Compound & Space group & Theory & Computed bandgap energy [eV] \\
\hline
In$_{2}$Te$_{6}$Zn$_{3}$ & Cm, #8 & r2SCAN meta-GGA & 1.15 \\